{"compound": "In4GeS4", "space_group": "Pa-3", "system": "electrons", "method": "HSE06", "300 K Seebeck coefficient when doped to 1e+18 carriers per cubic centimeter [uV/K]": -267, "300 K Seebeck coefficient when doped to 1e+19 carriers per cubic centimeter [uV/K]": -102, "300 K Seebeck coefficient when doped to 1e+20 carriers per cubic centimeter [uV/K]": -26}
{"compound": "rhombohedral CsPbF3", "space_group": "R3c", "system": "electrons in the conduction band", "method": "HSE06 + spin-orbit coupling", "300 K Seebeck coefficient when doped to 1e+18 carriers per cubic centimeter [uV/K]": -468, "300 K Seebeck coefficient when doped to 1e+19 carriers per cubic centimeter [uV/K]": -271, "300 K Seebeck coefficient when doped to 1e+20 carriers per cubic centimeter [uV/K]": -90, "300 K Seebeck coefficient when doped to 1e+21 carriers per cubic centimeter [uV/K]": -20}
{"compound": "tetragonal Ca3W2N6", "space_group": "I4/mmm", "system": "electrons in the conduction band", "method": "r2SCAN + spin-orbit coupling", "remark": "The undoped crystal's own electrons and holes change the coefficient by 10 μV/K or more up to 10²⁰ per cm³ at 300 K, up to 10²¹ at 600 K and up to 10²¹ at 900 K, and the second set's often at heavier doping and lower temperature too. Those values, of which some even have their sign reversed, hang on the overlap, and on giving electrons and holes the same relaxation time. r2SCAN can close a real gap. HSE06 gives these bands no gap", "300 K Seebeck coefficient when doped to 1e+18 carriers per cubic centimeter [uV/K]": 3, "300 K Seebeck coefficient when doped to 1e+19 carriers per cubic centimeter [uV/K]": 3, "300 K Seebeck coefficient when doped to 1e+21 carriers per cubic centimeter [uV/K]": -1}
{"compound": "orthorhombic Ca3Sn2O7", "space_group": "Cmc21", "system": "electrons in the conduction band", "method": "r2SCAN + spin-orbit coupling", "300 K Seebeck coefficient when doped to 1e+18 carriers per cubic centimeter [uV/K]": -391, "300 K Seebeck coefficient when doped to 1e+19 carriers per cubic centimeter [uV/K]": -202, "300 K Seebeck coefficient when doped to 1e+20 carriers per cubic centimeter [uV/K]": -64}
{"compound": "anorthite (CaAl2Si2O8)", "space_group": "P-1", "system": "hole carriers", "method": "HSE06 + spin-orbit coupling", "remark": "The holes are so heavy that they may hop rather than move in bands, which the calculation assumes", "300 K Seebeck coefficient when doped to 1e+18 carriers per cubic centimeter [uV/K]": 733, "300 K Seebeck coefficient when doped to 1e+19 carriers per cubic centimeter [uV/K]": 534, "300 K Seebeck coefficient when doped to 1e+20 carriers per cubic centimeter [uV/K]": 336, "300 K Seebeck coefficient when doped to 1e+21 carriers per cubic centimeter [uV/K]": 146}
{"compound": "monoclinic BaSiO3", "space_group": "C2/c", "system": "hole carriers", "method": "HSE06 + spin-orbit coupling", "remark": "The holes are so heavy that they may hop rather than move in bands, which the calculation assumes", "300 K Seebeck coefficient when doped to 1e+18 carriers per cubic centimeter [uV/K]": 722, "300 K Seebeck coefficient when doped to 1e+19 carriers per cubic centimeter [uV/K]": 524, "300 K Seebeck coefficient when doped to 1e+20 carriers per cubic centimeter [uV/K]": 324}
{"compound": "orthorhombic AgNbS3", "space_group": "Cmcm", "system": "electrons in the conduction band", "method": "r2SCAN + spin-orbit coupling", "remark": "The undoped crystal's own electrons and holes change the coefficient by 10 μV/K or more up to 10²⁰ per cm³ at 300 K, up to 10²⁰ at 600 K and up to 10²⁰ at 900 K, and the second set's often at heavier doping and lower temperature too. Those values, of which some even have their sign reversed, hang on the overlap, and on giving electrons and holes the same relaxation time. r2SCAN can close a real gap. HSE06 gives these bands a gap of 0.29 eV", "300 K Seebeck coefficient when doped to 1e+18 carriers per cubic centimeter [uV/K]": 17, "300 K Seebeck coefficient when doped to 1e+19 carriers per cubic centimeter [uV/K]": 5, "300 K Seebeck coefficient when doped to 1e+20 carriers per cubic centimeter [uV/K]": -63, "300 K Seebeck coefficient when doped to 1e+21 carriers per cubic centimeter [uV/K]": -29}
{"compound": "AuSnAs", "space_group": "C2", "system": "holes", "method": "HSE06 + spin-orbit coupling", "300 K Seebeck coefficient when doped to 1e+18 carriers per cubic centimeter [uV/K]": 256, "300 K Seebeck coefficient when doped to 1e+19 carriers per cubic centimeter [uV/K]": 170, "300 K Seebeck coefficient when doped to 1e+20 carriers per cubic centimeter [uV/K]": 86, "300 K Seebeck coefficient when doped to 1e+21 carriers per cubic centimeter [uV/K]": 35}